Computed values

Formula  Symmetry  Functional  Remark  Result
La$_{6}$MgSi$_{2}$  Immm, No. 71  r2SCAN meta-GGA  -  net moment 0.82 μB/formula unit
Ag$_{6}$In  R-3, No. 148  r2SCAN meta-GGA  -  net magnetisation 0.00 μB per formula unit
CaDyTiNbO$_{4}$N$_{2}$  P2$_{1}$, No. 4  MS2  4f moments left out  total spin moment 0.00 μB per formula unit
HgCdTeS  Pna21  r2SCAN+rVV10  -  magnetic moment per formula unit 0.00 μB
Ni$_{16}$Pt$_{15}$AuGe$_{7}$Si$_{24}$B  P1, No. 1  r2SCAN meta-GGA  -  net magnetic moment 0.00 μB per formula unit
LiNdO2  P21/c  HSE06 hybrid DFT  4f moments left out  total spin moment 0.00 μB per formula unit
MgPt$_{2}$Al  Fm-3m, No. 225  r2SCAN meta-GGA  -  magnetic moment 0.00 μB per formula unit
Ni2Pt3  P4/m  r2SCAN meta-GGA  -  net magnetic moment 2.86 μB per formula unit
Tl$_{4}$Al$_{6}$SiO$_{13}$  I-4c2, No. 120  r2SCAN meta-GGA  -  magnetic moment 0.00 μB/formula unit
ScTaCo$_{4}$Ga$_{2}$  P-6m2, No. 187  HSE06 hybrid DFT  another spin order may be lower  total magnetic moment per formula unit 5.15 μB
Co7Si  Fm-3m  r2SCAN meta-GGA  -  magnetic moment per formula unit 11.54 μB
NaVSi$_{2}$O$_{6}$ pyroxene  -  r2SCANh  in its own antiferromagnetic order  magnetic moment 0.00 μB/formula unit